[r2SCAN] antiperovskite Mn3RhN: elastic constant (C11) = 297 GPa, elastic constant (C12) = 88.0 GPa, elastic constant (C44) = 85.6 GPa